Computed values

When a (100) film of TiAu (about 14 Å thick, with Pt for the outermost Au) is calculated with PBEsol+DMFT, the electronic specific heat coefficient is 9.886 mJ/(mol K²).
When orthorhombic LaZn3Al in Cmme is calculated with r2SCAN, the energy above hull (E_hull) is 1 meV per atom, the cohesive energy Ec is 2.83 eV/atom, the electronic DOS g(EF) is 0.47 per eV per atom, the bare electronic specific heat coefficient γ is 5.55 mJ/(mol K²) and the density is 6.14 g/cm^3.
When trigonal NbSi4C5 in P3m1 is calculated with PBEsol+DMFT, the electronic specific heat coefficient is 12.60 mJ/(mol K²).
We ran r2SCAN on rhombohedral Ti2Ni3In2 in R-3m and found that its energy above hull (E_hull) is 71 meV per atom, its cohesive energy Ec is 4.34 eV/atom, its electronic DOS g(EF) is 0.42 per eV per atom, its bare electronic specific heat coefficient γ is 6.93 mJ/(mol K²) and its density is 7.59 g/cm^3.
We ran PBEsol+DMFT on V3ZnN2 in P63/mmc (on the lattice of Ti3ZnN2) and found that its electronic specific heat coefficient is 20.994 mJ/(mol K²).
We ran PBEsol+DMFT on cubic Cr4GaTe4Se4 in F-43m (in the Mo4GaTe4Se4 lattice) and found that its electronic specific heat coefficient is 108.99 mJ/(mol K²).
We ran r2SCAN on tetragonal Hf4Co3Al16 in P4/mmm and found that its energy above hull (E_hull) is 64 meV per atom, its cohesive energy Ec is 4.62 eV/atom, its electronic DOS g(EF) is 0.32 per eV per atom, its bare electronic specific heat coefficient γ is 17.5 mJ/(mol K²), its density is 6.02 g/cm^3 and its formation energy E_f calculated with spin–orbit coupling (SOC) is -0.393 eV/atom.
We ran r2SCAN on tetragonal MgAg9Al2 in P4/mmm and found that its energy above hull (E_hull) is 33 meV per atom, its cohesive energy Ec is 2.95 eV/atom, its electronic DOS g(EF) is 0.27 per eV per atom, its bare electronic specific heat coefficient γ is 7.6 mJ/(mol K²) and its density is 8.57 g/cm^3.